DFT results

formula, symmetry, case, method, remark, result
Al3GaW3Ge2, C2, -, DFT (r2SCAN), -, colour CIELAB (L*) 72; colour CIELAB (a*) 2; colour CIELAB (b*) 2; colour CIELAB (C*) 3
AgScHfS4, Imma, -, DFT (r2SCAN), -, electron Frohlich coupling 0.986; electron polaron binding 35 meV; electron polaron mass 0.44 m_e; hole Frohlich coupling 1.19; hole polaron binding 43 meV; hole polaron mass 0.62 m_e
TmCoI, P-3m1, "double counting: following, kelvin: 600", r²SCAN+DMFT at 600 K, 4f levels left out, "magnetic ions' share of the states at the poorer edge of the gap by DMFT, taken as 0 if there is no gap or a wide band sets it 0.00 %"
CaTeO3 (calcium tellurite), P21/c, -, hybrid DFT (HSE06), -, calculated least direct gap 4.44 eV; calculated band gap with spin-orbit coupling 4.43 eV; calculated least direct gap with spin-orbit coupling 4.43 eV